Task: estimate the r2SCAN+SOC result for Ca4La4IrRu (I4/mmm, no. 139) (remark: doubtful: the cell and its end members may not have kept one structure).
Answer: ΔH_mix relative to Ca2La2Ru (P4/mmm) and Ca2La2Ir (P4/mmm) 5.121 meV/atom